Computed values

r2SCAN run on Er2ZnS4 (Pnma) finished: conventional cell volume = 653.2 Å³, number of formula units Z = 4
r²SCAN+rVV10 run on TlGeO₃ (Pm-3m) finished: conventional cell volume = 54.70 Å³, number of formula units Z = 1
r2SCAN run on K₂PbO₃ (P6₃/mcm) finished: conventional cell volume = 388.6 Å³, number of formula units Z = 4, volume per atom = 16.19 Å³
MACE-MPA-0 (machine-learned potential) run on BaCaPb₂O₆ (P4/mmm) finished: conventional cell volume (10 atoms) = 158.2 Å³, volume per atom = 15.82 Å³